Computed values

r2SCAN+rVV10 run on P6/mmm MgB2(10-10)/Pnma SrZrO3(001) junction finished: shortest film–substrate distance = 1.39 angstrom, interface dipole (ID) = 0.984 eV
r2SCAN+rVV10 run on I41/a BaAu2O4(112)/F-43m GaP(110) junction finished: shortest film–substrate distance = 1.56 angstrom
r2SCAN+rVV10 run on Pnma SrCaSi(001) on P3221 SiO2(10-10) finished: shortest film–substrate distance = 2.28 angstrom
r2SCAN+rVV10 run on P4/mmm CoPt(101) on Pn-3m SiC2N4(111) finished: shortest film–substrate distance = 1.99 angstrom
r2SCAN+rVV10 run on Fm-3m HoAs(100) on P63cm YInO3(10-10) finished: shortest film–substrate distance = 2.10 angstrom, interface dipole (ID) = 1.00 eV
r2SCAN+rVV10 run on P4/mbm V3B2(100)/P-4m2 InGaSb2(100) [zincblende (110)] junction finished: shortest film–substrate distance = 2.07 angstrom, interface dipole (ID) = -0.78 eV
r2SCAN+rVV10 run on P41212 SiO2(100)/R-3 Ba2BiSbO6(11-20) junction finished: shortest film–substrate distance = 1.61 angstrom
r2SCAN+rVV10 run on Pm-3m YMg(110)/R-3c Ga2O3(01-12) junction finished: shortest film–substrate distance = 2.03 angstrom, interface dipole (ID) = 0.04 eV